compound  symmetry  functional  remark  result
CuZn₂AlS₄  I-42m  PET-MAD-S 1.6 (machine-learned potential)  -  unit cell volume 304.0 Å³; number of atoms in the cell 16; volume per atom 19.00 Å³
W₂TaMo₃  P4mm  DFT (PBEsol)  -  volume of the unit cell 94.69 Å³; number of atoms in the cell 6
LiMgPO₄  Pna2₁  r2SCAN+rVV10  -  volume of the conventional unit cell 332.6 Å³; number of atoms in the cell 28
AgPb15Zr16O48  R3  r2SCANh  -  unit cell volume (hexagonal axes, 240 atoms) 3427 Å³; volume per atom 14.28 Å³
MgCl2  Pmma  PBE+D3(BJ)  -  unit cell volume (Z = 2) 136.1 Å³; volume per atom 22.68 Å³
K₂HOBr  P2₁/m  DFT (r2SCAN)  -  cell volume V 229.3 Å³; number of atoms in the cell 10; volume per atom 22.93 Å³
3R-MoSSe  -  DFT-LDA  -  volume of the conventional unit cell (hexagonal axes, 9 atoms) 162.3 Å³; volume per atom 18.04 Å³
MoSTe  R3m  rVV10  -  cell volume V (hexagonal axes, Z = 3) 198.1 Å³
NbV3  P4/nmm  HISS+SOC  doubtful: it relaxed to a cell whose proportions differ from the given one's by over 8%  volume of the conventional unit cell 115.0 Å³; number of atoms in the cell 8; volume per atom 14.38 Å³
HfZrO₄  I4₁md  DFT (PBE)  -  unit-cell volume 311.0 Å³; number of atoms in the cell 24; volume per atom 12.96 Å³
Ga₄In₃Sb₇  R3m  PET-OMat-S (machine-learned potential)  -  conventional cell volume (hexagonal axes) 1379 Å³; number of atoms in the cell 42; volume per atom 32.84 Å³
Al₄N₃Sb  Cm  hybrid DFT (HSE06)  -  unit cell volume 236.9 Å³; number of atoms in the cell 16; volume per atom 14.81 Å³
C₂₀H₁₂N₄NiS₈  P-1  r2SCAN+rVV10  -  volume of the conventional unit cell (45 atoms) 554.9 Å³
SnSi3C2Ge2  P3m1  rev-vdW-DF2  -  unit-cell volume 129.1 Å³; number of formula units Z 1
Al2CO  P-4m2  DFT (PBEsol)  -  cell volume V (4 atoms) 44.54 Å³
CeCo₂Si₂  I4/mmm  DFT (PBEsol)  -  unit-cell volume 146.5 Å³; number of atoms in the cell 10